Calculations on Co4HfSc (#216) with GGA-PBEsol yield a unit-cell volume (24 atoms) of 307.7 Å³.

Calculations on Ti6CO2 (#162) with r²SCAN yield a cell volume (9 atoms) of 111.3 Å³.

With PBE+D3(BJ), we obtain for ZnBeS2 (#156) a cell volume (4 atoms) of 66.81 Å³.

Calculations on InScO3 (#161) with HSE yield a unit cell volume (hexagonal axes) of 365.1 Å³, a number of atoms in the cell of 30 and a volume per atom of 12.17 Å³.

With r²SCAN, we obtain for HfZrNi4Al2 (P-6m2) a unit-cell volume of 114.7 Å³ and a number of atoms in the cell of 8.

With GGA-PBEsol, we obtain for Sn4ZnSeTe4 (#107) a unit cell volume (Z = 2) of 570.3 Å³.

With r²SCAN, we obtain for HfMg3O5 (#51) a unit cell volume of 781.9 Å³ and a number of atoms in the cell of 72.

With r²SCAN, we obtain for Zn2Ir4TiHf (#119) a conventional cell volume of 474.7 Å³ and a number of formula units Z of 4.